Calculated properties

Crystal & Space group & Case & Functional & Remark & Result \\
\hline
ordered Cd$_{0.125}$Zn$_{0.875}$Se & F-43m, No. 216 & holes & HSE06 + SOC & - & peak thermoelectric power factor per relaxation time at room temperature 7.1 ×10¹⁰ W/(m K² s); peak thermoelectric power factor per relaxation time at 600 K 23 ×10¹⁰ W/(m K² s); peak thermoelectric power factor per relaxation time at 900 K 41 ×10¹⁰ W/(m K² s) \\
K2Se2 & P-62m & electrons & r2SCAN + SOC & The undoped crystal's own electrons and holes change the coefficient by 10 μV/K or more up to 10¹⁸ per cm³ at 900 K, and the second set's often at heavier doping and lower temperature too. Those values hang on the gap, and on giving electrons and holes the same relaxation time. r2SCAN usually makes a gap too narrow. HSE06 gives these bands a gap of 1.54 eV & peak thermoelectric power factor per relaxation time at room temperature 30 ×10¹⁰ W/(m K² s); peak thermoelectric power factor per relaxation time at 600 K 71 ×10¹⁰ W/(m K² s); peak thermoelectric power factor per relaxation time at 900 K 110 ×10¹⁰ W/(m K² s) \\
BiScO3 & R3c & holes & HSE06 + SOC & - & peak thermoelectric power factor per relaxation time at room temperature 30 ×10¹⁰ W/(m K² s); peak thermoelectric power factor per relaxation time at 600 K 44 ×10¹⁰ W/(m K² s); peak thermoelectric power factor per relaxation time at 900 K 46 ×10¹⁰ W/(m K² s) \\
Cu1 La1 S1 Te1 & P2$_1$/c, No. 14 & conduction-band electrons & r2SCAN + SOC & The undoped crystal's own electrons and holes change the coefficient by 10 μV/K or more up to 10¹⁸ per cm³ at 600 K and up to 10¹⁹ at 900 K, and the second set's often at heavier doping and lower temperature too. Those values hang on the gap, and on giving electrons and holes the same relaxation time. r2SCAN usually makes a gap too narrow. HSE06 gives these bands a gap of 0.87 eV & peak thermoelectric power factor per relaxation time at room temperature 4.2 ×10¹⁰ W/(m K² s); peak thermoelectric power factor per relaxation time at 600 K 11 ×10¹⁰ W/(m K² s); peak thermoelectric power factor per relaxation time at 900 K 18 ×10¹⁰ W/(m K² s) \\
Sr2CaAsN & Imma & electrons & HSE06 + SOC & - & largest ratio of power factor to scattering time at 600 K with a thermopower of at least 100 μV/K in magnitude 5.4 ×10¹⁰ W/(m K² s); largest ratio of power factor to scattering time at 900 K with a thermopower of at least 100 μV/K in magnitude 12 ×10¹⁰ W/(m K² s) \\
magnesium tin oxide (Mg$_2$Sn$_3$O$_8$) & P6$_3$mc, No. 186 & conduction-band electrons & r2SCAN + SOC & - & peak thermoelectric power factor per relaxation time at room temperature 2.3 ×10¹⁰ W/(m K² s); peak thermoelectric power factor per relaxation time at 600 K 6.3 ×10¹⁰ W/(m K² s); peak thermoelectric power factor per relaxation time at 900 K 11 ×10¹⁰ W/(m K² s) \\
Ca1 F10 Te2 & C2/c, No. 15 & conduction-band electrons & r2SCAN + SOC & - & peak thermoelectric power factor per relaxation time at room temperature 8.3 ×10¹⁰ W/(m K² s); peak thermoelectric power factor per relaxation time at 600 K 11 ×10¹⁰ W/(m K² s); peak thermoelectric power factor per relaxation time at 900 K 11 ×10¹⁰ W/(m K² s) \\
LiCl·H$_2$O & Cmcm, No. 63 & holes & r2SCAN + SOC & - & peak thermoelectric power factor per relaxation time at room temperature 26 ×10¹⁰ W/(m K² s); peak thermoelectric power factor per relaxation time at 600 K 41 ×10¹⁰ W/(m K² s); peak thermoelectric power factor per relaxation time at 900 K 45 ×10¹⁰ W/(m K² s) \\
Ba-Mg-Sn compound BaMg$_3$Sn$_2$ & C2/m, No. 12 & conduction-band electrons & r2SCAN + SOC & The undoped crystal's own electrons and holes change the coefficient by 10 μV/K or more up to 10²¹ per cm³ at 300 K, up to 10²¹ at 600 K and up to 10²¹ at 900 K, and the second set's often at heavier doping and lower temperature too. Those values, of which some even have their sign reversed, hang on the overlap, and on giving electrons and holes the same relaxation time. r2SCAN can close a real gap. HSE06 gives these bands no gap & peak thermoelectric power factor per relaxation time at room temperature 0.0084 ×10¹⁰ W/(m K² s); peak thermoelectric power factor per relaxation time at 600 K 0.065 ×10¹⁰ W/(m K² s); peak thermoelectric power factor per relaxation time at 900 K 0.17 ×10¹⁰ W/(m K² s) \\
ordered Cd$_{0.5}$Zn$_{0.5}$Te & P3m1, No. 156 & conduction-band electrons & HSE06 + SOC & - & largest ratio of power factor to scattering time at 900 K with a thermopower of at least 100 μV/K in magnitude 6.5 ×10¹⁰ W/(m K² s) \\
AgC$_3$N$_2$H$_6$S & P-1, No. 2 & conduction-band electrons & HSE06 + SOC & - & peak thermoelectric power factor per relaxation time at room temperature 5.6 ×10¹⁰ W/(m K² s); peak thermoelectric power factor per relaxation time at 600 K 12 ×10¹⁰ W/(m K² s); peak thermoelectric power factor per relaxation time at 900 K 17 ×10¹⁰ W/(m K² s) \\
Ca3Ti2O7 & Cmc21 & holes & HSE06 + SOC & The holes are so heavy that they may hop rather than move in bands, which the calculation assumes & peak thermoelectric power factor per relaxation time at room temperature 14 ×10¹⁰ W/(m K² s); peak thermoelectric power factor per relaxation time at 900 K 18 ×10¹⁰ W/(m K² s) \\
silver scandium titanium sulfide (Ag$_2$Sc$_2$TiS$_6$) & P-31m, No. 162 & conduction-band electrons & HSE06 + SOC & - & peak thermoelectric power factor per relaxation time at room temperature 14 ×10¹⁰ W/(m K² s); peak thermoelectric power factor per relaxation time at 600 K 32 ×10¹⁰ W/(m K² s); peak thermoelectric power factor per relaxation time at 900 K 46 ×10¹⁰ W/(m K² s) \\
c-BP & - & conduction-band electrons & HSE06 + SOC & - & peak thermoelectric power factor per relaxation time at room temperature 20 ×10¹⁰ W/(m K² s); peak thermoelectric power factor per relaxation time at 600 K 49 ×10¹⁰ W/(m K² s); peak thermoelectric power factor per relaxation time at 900 K 89 ×10¹⁰ W/(m K² s) \\
ordered Cs$_{0.25}$K$_{0.25}$Na$_{0.5}$Li$_3$SiO$_4$ & I4/m, No. 87 & holes & r2SCAN + SOC & The holes are so heavy that they may hop rather than move in bands, which the calculation assumes & peak thermoelectric power factor per relaxation time at room temperature 7.3 ×10¹⁰ W/(m K² s); peak thermoelectric power factor per relaxation time at 600 K 9.4 ×10¹⁰ W/(m K² s); peak thermoelectric power factor per relaxation time at 900 K 9.6 ×10¹⁰ W/(m K² s) \\
K2ReH9 & P-62m & holes & HSE06 + SOC & The holes are so heavy that they may hop rather than move in bands, which the calculation assumes & peak thermoelectric power factor per relaxation time at room temperature 4.2 ×10¹⁰ W/(m K² s); peak thermoelectric power factor per relaxation time at 600 K 5.1 ×10¹⁰ W/(m K² s); peak thermoelectric power factor per relaxation time at 900 K 5.3 ×10¹⁰ W/(m K² s) \\